Calculated properties

DFT (r2SCAN) gives RhCaTeO6 (P312, trigonal) a mean Bader basin volume (Ca) of 12.3 Å³, a mean Bader basin volume (Rh) of 11.0 Å³, a mean Bader basin volume (Te) of 8.7 Å³ and a mean Bader basin volume (O) of 14.1 Å³. DFT (r2SCAN) gives Sr2AlSn2 (Ibam) a mean Bader basin volume (Sr) of 22.7 Å³, a mean Bader basin volume (Al) of 15.0 Å³ and a mean Bader basin volume (Sn) of 53.0 Å³.